{"compound": "CuAu-ordered CuInS2", "space_group": "P-4m2, tetragonal", "method": "r2SCAN", "total spin moment [μB/formula unit]": 0.00}
{"compound": "Hf4NbC5", "space_group": "R-3m, rhombohedral", "method": "PBEsol", "total spin moment [μB/formula unit]": 0.00}
{"compound": "Ni4GeTe2", "space_group": "R-3m", "method": "PBEsol", "total spin moment [μB/formula unit]": 0.00}
{"compound": "Ge2SiS6", "space_group": "C2/c, monoclinic", "method": "r²SCAN+rVV10", "total spin moment [μB/formula unit]": 0.00}
{"compound": "NbNi12Sb3", "space_group": "P4/mmm, tetragonal", "method": "r2SCAN", "remark": "the magnetic order is undecided", "total spin moment [μB/formula unit]": 0.00}
{"compound": "NbNi3", "space_group": "Pm-3m, cubic", "method": "MS2", "remark": "another spin order may be lower", "total spin moment [μB/formula unit]": 0.93}
{"compound": "W2Mn3Si", "space_group": "P6_3/mmc, hexagonal", "method": "r2SCAN", "total spin moment [μB/formula unit]": 0.00}
{"compound": "antiperovskite Ni3InN", "method": "r²SCAN+rVV10", "total spin moment [μB/formula unit]": 0.00}
{"compound": "PbGe3Te4", "space_group": "R3m, rhombohedral", "method": "vdW-DF3-opt2", "total spin moment [μB/formula unit]": 0.00}
{"compound": "CrFe2Ru", "space_group": "I-4m2, tetragonal", "method": "LDA", "total spin moment [μB/formula unit]": 0.00}
{"compound": "Hg5Cd12SnSe6S12", "space_group": "Cm, monoclinic", "method": "r²SCAN+rVV10", "total spin moment [μB/formula unit]": 0.00}
{"compound": "Cd3TeSe2", "space_group": "P3m1, trigonal", "method": "r²SCAN+rVV10", "total spin moment [μB/formula unit]": 0.00}
{"compound": "ZnMnS2", "space_group": "P3m1, trigonal", "method": "r2SCAN", "total spin moment [μB/formula unit]": 0.00}
{"compound": "La3TaO7", "space_group": "Pnma, orthorhombic", "method": "HSE06", "total spin moment [μB/formula unit]": 0.00}
{"compound": "aeschynite-type CaTa2O6", "method": "r2SCAN", "total spin moment [μB/formula unit]": 0.00}
{"compound": "Cs5CoSeO2", "space_group": "P4/mmm, tetragonal", "method": "AM05+U+SOC", "remark": "another spin order may be lower", "total spin moment [μB/formula unit]": 2.00}
{"compound": "Cs3Ge2Cl7", "space_group": "I4/mmm, tetragonal", "method": "r²SCAN+rVV10", "total spin moment [μB/formula unit]": 0.00}
{"compound": "AgSbO3", "space_group": "Pn-3", "method": "r2SCAN", "total spin moment [μB/formula unit]": 0.00}
{"compound": "B1 CeN", "method": "revTPSS", "total spin moment [μB/formula unit]": 0.31}
{"compound": "Cs3LuCl6", "space_group": "P2_1/c, monoclinic", "method": "r2SCAN", "total spin moment [μB/formula unit]": 0.00}
{"compound": "KTaSiO5", "space_group": "Cm, monoclinic", "method": "r2SCAN", "total spin moment [μB/formula unit]": 0.00}
{"compound": "ScBiFe2O6", "space_group": "R3, rhombohedral", "method": "LDA", "remark": "other calculations of this phase find no net moment", "total spin moment [μB/formula unit]": 5.93}
{"compound": "CoCuIn", "space_group": "P3m1, trigonal", "method": "PBEsol", "remark": "another spin order may be lower", "total spin moment [μB/formula unit]": 1.45}
{"compound": "EuHAsO4", "space_group": "P2/c", "method": "r2SCAN", "total spin moment [μB/formula unit]": 7.0}